Simulation summary

We ran r²SCAN on orthorhombic Ta3W2Mo3 (Pmmm) and found that its CIELAB lightness L* is 78, its redness (a*) is 3, its b* value is -1 and its chroma (C*_ab) is 3.